Simulation summary

| crystal | space group | method | result |
|---|---|---|---|
| SrCaZnSn | #216 | r2SCAN | unit cell volume 465.3 Å³; number of atoms in the cell 16; volume per atom 29.08 Å³ |
| BaAu$_3$Si | #129 | PBEsol | unit cell volume 220.2 Å³; number of formula units Z 2; volume per atom 22.02 Å³ |
| HgMn$_3$STe$_3$ | #5 | MACE-MPA-0 (machine-learned potential) | unit-cell volume 501.0 Å³; number of formula units Z 2 |
| BaAg$_2$Ga | #166 | PBEsol | unit-cell volume (hexagonal axes, 12 atoms) 308.9 Å³ |